Q: What does r2SCAN+rVV10 give for amorphous Ti52Ga48 oxide (remark: a learned potential made the glass)?
A: The mass density is 4.46 g/cc.